First-principles data

| Crystal | Symmetry | System | Functional | Result |
|---|---|---|---|---|
| Ga2Sn4BiAs | Aem2 | +3.6% biaxial strain in the (001) plane, other dimensions held | r2SCAN+SOC | DOS within ~0.4 eV of E$_F$ 0.149 states/eV per atom |
| K2HfTeO6 | Fm-3m | - | DFT (r2SCAN) | energy above the ground-state hull 0.0 meV atom⁻¹; E$_{coh}$ 5.02 eV per atom; ρ$_{calc}$ 6.21 g/cm³; formation enthalpy with spin-orbit coupling -2.276 eV per atom |